[HSE06 hybrid DFT] h-boron nitride (P6_3/mmc, hexagonal), H_i-H_i complex (remark: H_i–H_i(+2) is lower with its parts further apart): pair binding energy (H_i⁺ + H_i⁺ -> (H_i-H_i)²⁺, positive = bound) = -1.04 eV
[HSE06 hybrid DFT] amorphous HfO2, interstitial N, mean over sites (remark: this method missed its lab check; a learned potential made the glass; only 2 of 6 sites gave a value): vertical transition level (+1 → 0) relative to the valence band maximum = 4.26 eV, vertical CTL (+1 → 0) depth from the CBM = 1.42 eV